Calculated properties

Li4CuAlSe4 (I-42m) was studied in r²SCANh, where its volume of the conventional unit cell equals 384.2 Å³ and its number of atoms in the cell equals 20.
Sc4ZrCu (P4/mmm) was studied in r2SCAN, where its conventional cell volume (Z = 1) equals 132.8 Å³.
Se4O9 (R-3) was studied in r²SCAN+D3(BJ)-ATM, where its volume of the unit cell (hexagonal axes, Z = 6) equals 986.9 Å³ and its volume per atom equals 12.65 Å³.
Within PBE, Fe3NiAsP (Pmc21) is found to have a cell volume V (Z = 2) of 142.1 Å³.
TaSi (Cmmm) was studied in PBEsol, where its unit cell volume (4 atoms) equals 61.75 Å³ and its volume per atom equals 15.44 Å³.
Within PBEsol, TiRuCu2 (P4/mmm) is found to have a cell volume V (4 atoms) of 50.79 Å³.
Within PBEsol, Ca2CdAuZn4 (Pm) (remark: doubtful: it relaxed to a cell whose proportions differ from the given one's by over 8%) is found to have a unit cell volume of 156.7 Å³ and a number of formula units Z of 1.
Within r²SCAN+rVV10, Tl2SnCl6 (Fm-3m) is found to have a unit-cell volume of 961.6 Å³ and a number of formula units Z of 4.